C$_{9}$H$_{14}$CuF$_{3}$O$_{3}$S (P-1)
functional: r²SCAN+rVV10
Cu 3d electron count per atom (filled states): 9.6
copper 3d band centre (filled states only, valence band top at zero): -0.59 eV
H 1s electron count per atom (filled states): 0.7
hydrogen 1s band centre (filled states only, valence band top at zero): -4.75 eV
C 2p electron count per atom (filled states): 2.9
carbon 2p band centre (filled states only, valence band top at zero): -4.58 eV

lithium actinium bismuth hydride (LiAcBiH) (P3m1)
functional: r2SCAN meta-GGA
Ac 6d electron count per atom (filled states): 2.1
Ac 5f electron count per atom (filled states): 0.4
actinium 5f band centre (filled states only, valence band top at zero): -1.86 eV
Bi 6s electron count per atom (filled states): 1.5
bismuth 6s band centre (filled states only, valence band top at zero): -9.79 eV
Bi 6p electron count per atom (filled states): 4.0

HfZr3C2Se2 (P3m1)
functional: r2SCAN meta-GGA
Hf 5d electron count per atom (filled states): 2.9
Zr 4d electron count per atom (filled states): 2.9
band center ε_4d − E$_{F}$ of occupied Zr states: -3.46 eV
C 2p electron count per atom (filled states): 3.3
band center ε_2p − E$_{F}$ of occupied C states: -3.65 eV
Se 4p electron count per atom (filled states): 4.6

LiNbO3 (P4mm)
functional: r2SCAN meta-GGA
Nb 4d electron count per atom (filled states): 2.6
niobium 4d band centre (filled states only, valence band top at zero): -3.62 eV
O 2p electron count per atom (filled states): 4.9
oxygen 2p band centre (filled states only, valence band top at zero): -2.23 eV

tantalum manganese iron germanide (TaMnFeGe) (F-43m)
functional: r2SCAN meta-GGA
Ge 4s electron count per atom (filled states): 1.3
germanium 4s band centre (filled states only, valence band top at zero): -10.47 eV
Ge 4p electron count per atom (filled states): 3.0
germanium 4p band centre (filled states only, valence band top at zero): -4.84 eV

rubidium protactinium chloride (RbPaCl$_{5}$) (C2/c)
functional: r²SCAN+rVV10
Rb 4p electron count per atom (filled states): 6.0
rubidium 4p band centre (filled states only, valence band top at zero): -11.22 eV
Pa 6d electron count per atom (filled states): 2.1
Pa 5f electron count per atom (filled states): 1.8
protactinium 5f band centre (filled states only, valence band top at zero): -1.56 eV
Cl 3p electron count per atom (filled states): 5.4

cesium sodium cerium selenide (Cs$_{4}$NaCe$_{3}$Se$_{8}$) (R-3m)
functional: r²SCAN+rVV10
Cs 5p electron count per atom (filled states): 6.0
band center ε_5p − E$_{F}$ of occupied Cs states: -8.84 eV
Ce 5d electron count per atom (filled states): 2.0
Ce 4f electron count per atom (filled states): 1.0
band center ε_4f − E$_{F}$ of occupied Ce states: -0.96 eV
Se 4p electron count per atom (filled states): 4.8

Y3Ag2In3 (P-62m)
functional: r2SCAN meta-GGA
Y 4d electron count per atom (filled states): 2.1
band center ε_4d − E$_{F}$ of occupied Y states: -2.05 eV
Ag 4d electron count per atom (filled states): 9.7
band center ε_4d − E$_{F}$ of occupied Ag states: -5.54 eV
In 5s electron count per atom (filled states): 1.2
band center ε_5s − E$_{F}$ of occupied In states: -5.67 eV

calcium copper phosphide (CaCu$_{2}$P$_{2}$) (P4/nmm)
functional: r2SCAN meta-GGA
Cu 3d electron count per atom (filled states): 9.7
band center ε_3d − E$_{F}$ of occupied Cu states: -3.54 eV
P 3p electron count per atom (filled states): 4.2
band center ε_3p − E$_{F}$ of occupied P states: -3.88 eV

Y$_{2}$Cu(SO$_{4}$)$_{2}$(TeO$_{3}$)$_{2}$ (P-1)
functional: r2SCAN meta-GGA
Te 5p electron count per atom (filled states): 1.9
tellurium 5p band centre (filled states only, valence band top at zero): -4.76 eV
S 3p electron count per atom (filled states): 1.2
sulfur 3p band centre (filled states only, valence band top at zero): -7.30 eV
O 2p electron count per atom (filled states): 4.9
oxygen 2p band centre (filled states only, valence band top at zero): -3.68 eV

Sc4P2SeS (I-4m2)
functional: r2SCAN meta-GGA
S 3p electron count per atom (filled states): 4.8
band center ε_3p − E$_{F}$ of occupied S states: -5.12 eV

cesium rubidium manganese fluoride (Cs$_{2}$RbMnF$_{6}$) (I4/m)
functional: r²SCAN+U
Cs 5p electron count per atom (filled states): 6.0
cesium 5p band centre (filled states only, valence band top at zero): -7.19 eV
Rb 4p electron count per atom (filled states): 6.0
rubidium 4p band centre (filled states only, valence band top at zero): -9.39 eV
Mn 3d electron count per atom (filled states): 4.8
manganese 3d band centre (filled states only, valence band top at zero): -3.84 eV

Ca3Al2Ge2 (C2/m)
functional: r2SCAN meta-GGA
Al 3p electron count per atom (filled states): 2.7
band center ε_3p − E$_{F}$ of occupied Al states: -2.46 eV
Ge 4s electron count per atom (filled states): 1.6
band center ε_4s − E$_{F}$ of occupied Ge states: -8.24 eV
Ge 4p electron count per atom (filled states): 3.6
band center ε_4p − E$_{F}$ of occupied Ge states: -2.08 eV

calcium copper rhodium oxide (Ca$_{2}$CuRh$_{3}$O$_{8}$) (Cm)
functional: r²SCAN+U
Cu 3d electron count per atom (filled states): 9.4
copper 3d band centre (filled states only, valence band top at zero): -3.48 eV
Rh 4d electron count per atom (filled states): 7.2
rhodium 4d band centre (filled states only, valence band top at zero): -2.65 eV
O 2p electron count per atom (filled states): 5.0
oxygen 2p band centre (filled states only, valence band top at zero): -4.04 eV

Zr5CoPt2 (Pbam)
functional: r2SCAN meta-GGA
Zr 4d electron count per atom (filled states): 3.1
band center ε_4d − E$_{F}$ of occupied Zr states: -2.09 eV
Co 3d electron count per atom (filled states): 7.9
band center ε_3d − E$_{F}$ of occupied Co states: -2.47 eV
Pt 5d electron count per atom (filled states): 8.8
band center ε_5d − E$_{F}$ of occupied Pt states: -4.09 eV

FeCo2 (Cmcm)
functional: r2SCAN meta-GGA
Fe 3d electron count per atom (filled states): 6.7
band center ε_3d − E$_{F}$ of occupied Fe states: -3.21 eV
Co 3d electron count per atom (filled states): 7.7
band center ε_3d − E$_{F}$ of occupied Co states: -3.19 eV

CaAgGa (P-6m2)
functional: r2SCAN meta-GGA
Ag 4d electron count per atom (filled states): 9.8
band center ε_4d − E$_{F}$ of occupied Ag states: -5.02 eV
Ga 4s electron count per atom (filled states): 1.6
band center ε_4s − E$_{F}$ of occupied Ga states: -6.02 eV
Ga 4p electron count per atom (filled states): 2.9
band center ε_4p − E$_{F}$ of occupied Ga states: -1.69 eV

C$_{7}$H$_{9}$Cl$_{4}$Hg$_{2}$NO (P-1)
functional: r²SCAN+rVV10
C 2p electron count per atom (filled states): 2.8
carbon 2p band centre (filled states only, valence band top at zero): -4.54 eV
O 2p electron count per atom (filled states): 4.8
oxygen 2p band centre (filled states only, valence band top at zero): -3.35 eV
Cl 3p electron count per atom (filled states): 5.6
chlorine 3p band centre (filled states only, valence band top at zero): -1.49 eV

barium vanadium sulfide (Ba$_{3}$V$_{2}$S$_{7}$) (P6$_{3}$)
functional: r²SCAN+rVV10
Ba 5p electron count per atom (filled states): 6.0
barium 5p band centre (filled states only, valence band top at zero): -12.86 eV
V 3d electron count per atom (filled states): 3.7
vanadium 3d band centre (filled states only, valence band top at zero): -2.87 eV
S 3p electron count per atom (filled states): 5.0
sulfur 3p band centre (filled states only, valence band top at zero): -2.90 eV

perovskite CdTiO$_{3}$ (Pnma)
functional: r2SCAN meta-GGA
Cd 4d electron count per atom (filled states): 9.9
cadmium 4d band centre (filled states only, valence band top at zero): -6.43 eV
Ti 3d electron count per atom (filled states): 2.0
titanium 3d band centre (filled states only, valence band top at zero): -3.21 eV
O 2p electron count per atom (filled states): 5.0
oxygen 2p band centre (filled states only, valence band top at zero): -2.21 eV

potassium barium iodide (K$_{2}$BaI$_{4}$) (C2/m)
functional: r²SCAN+rVV10
K 3p electron count per atom (filled states): 6.0
potassium 3p band centre (filled states only, valence band top at zero): -12.56 eV
Ba 5p electron count per atom (filled states): 6.0
barium 5p band centre (filled states only, valence band top at zero): -12.12 eV
I 5p electron count per atom (filled states): 5.8
iodine 5p band centre (filled states only, valence band top at zero): -0.84 eV

europium zinc phosphide (Eu$_{2}$Zn$_{2}$P$_{3}$) (C2/m)
functional: r2SCAN meta-GGA
Eu 5d electron count per atom (filled states): 1.7
Eu 4f electron count per atom (filled states): 6.9
band center ε_4f − E$_{F}$ of occupied Eu states: -0.43 eV
Zn 3d electron count per atom (filled states): 10
band center ε_3d − E$_{F}$ of occupied Zn states: -8.17 eV
P 3p electron count per atom (filled states): 4.1

cesium bismuth manganese sulfide (Cs$_{2}$Bi$_{2}$MnS$_{5}$) (Pnma)
functional: r²SCAN+rVV10
Cs 5p electron count per atom (filled states): 6.0
cesium 5p band centre (filled states only, valence band top at zero): -8.05 eV
Bi 6s electron count per atom (filled states): 2.0
bismuth 6s band centre (filled states only, valence band top at zero): -9.80 eV
Bi 6p electron count per atom (filled states): 2.2
Mn 3d electron count per atom (filled states): 5.4

barium copper arsenide (BaCuAs) (P6$_{3}$/mmc)
functional: r²SCAN+rVV10
As 4p electron count per atom (filled states): 4.7
band center ε_4p − E$_{F}$ of occupied As states: -2.71 eV